{"formula": "Rb(O₂)₂", "sg": "Cmce, #64", "xc": "r2SCAN", "energy width ΔE of the hyperbolic window [eV]": 0.73, "interband ε_2 averaged over 800–2500 nm": 0.78}
{"formula": "SrLa₂TiO₆", "sg": "R-3, #148", "xc": "PBEsol", "formation energy [eV per atom]": -3.25}
{"formula": "NaNbTe2", "sg": "P-6m2", "xc": "r2SCAN", "remark": "doubtful", "directional harmonic mean hole mass ⟨1/m_h*⟩⁻¹ [m_e]": 0.948}
{"formula": "SrPd₃AgIn", "sg": "P-6m2, #187", "xc": "r2SCAN", "electronic density of states at the Fermi level N(E_F) [per eV per atom]": 0.33}
{"formula": "Rb₂TiIBr₅", "sg": "I4mm, #107", "xc": "r²SCAN+rVV10 shifted to the HSE06 gap", "theoretical onset–gap separation (E_onset − E_gap) [eV]": 0.04, "absorption threshold for vertical transitions at α = 10 μm⁻¹ [eV]": 2.50, "direct-transition absorption coefficient α(589 nm) [per μm]": 0.00, "ideal PCE at 0.5 μm absorber thickness (direct transitions only) [%]": 18.5}
{"formula": "FeIrBr₆", "sg": "P-31c, #163", "xc": "r²SCAN+U+rVV10", "average self-force constant of Fe [N/m]": 111, "average self-force constant of Ir [N/m]": 308, "average self-force constant of Br [N/m]": 98}
{"formula": "Ta4BAs", "sg": "P4/mcc", "xc": "r2SCAN", "interband ε_2 averaged over 800–2500 nm": 44}
{"formula": "Ca₂CuIn₃", "sg": "Pmm2, #25", "xc": "r2SCAN", "nearest-neighbour bond length d(Cu–In) [Å]": 2.66, "nearest-neighbour In–In distance [Å]": 2.88, "nearest-neighbour bond length d(Ca–In) [Å]": 3.16, "nearest-neighbour bond length d(Ca–Cu) [Å]": 3.18}
{"formula": "FeI₃", "sg": "R-3, #148", "case": "on the lattice of RuI3", "xc": "r²SCAN+rVV10", "largest on-site spin moment [μB]": 3.836}
{"formula": "YAgIn5", "sg": "P4/mmm", "xc": "optB88-vdW", "formation energy [eV per atom]": -0.21}
{"formula": "Cs3La(N3)6", "sg": "P-1", "xc": "r2SCAN", "nearest-neighbour N–N distance [Å]": 1.16, "nearest-neighbour bond length d(La–N) [Å]": 2.57, "nearest-neighbour bond length d(Cs–N) [Å]": 3.15}
{"formula": "MnAu₆", "sg": "P4/mmm, #123", "xc": "r2SCAN", "bulk modulus B [GPa]": 127}
{"formula": "Rb₂S₂", "sg": "Immm, #71", "case": "at 300 K", "xc": "r²SCAN+rVV10", "phonon thermal conductivity along the a axis [W/m-K]": 3.5, "b-direction phonon thermal conductivity k_ph [W/m-K]": 1.6, "LTC along the c-axis [W/m-K]": 1.9}
{"formula": "ZnBeTe2", "sg": "Pmn21", "case": "Te on Zn's site", "xc": "HSE06", "remark": "further charges may be stable", "(+2/+1) CTL above the VBM [eV]": 0.05, "(+2/+1) CTL below the CBM [eV]": 2.52, "(+1/0) CTL above the VBM [eV]": 0.32, "(+1/0) CTL below the CBM [eV]": 2.25, "(0/−2) CTL above the VBM [eV]": 1.37, "(0/−2) CTL below the CBM [eV]": 1.20}
{"formula": "Ga₂AlPAs₂", "sg": "I-4m2, #119", "case": "+1.6% biaxial strain in the (001) plane, other dimensions held", "xc": "LDA", "theoretical direct gap E_g,dir [eV]": 1.014}
{"formula": "Zr₂Co₂Zn₃", "sg": "C2/m, #12", "xc": "r2SCAN", "worst-axis ρ_0λ [×10⁻¹⁶ Ω m²]": 27.8}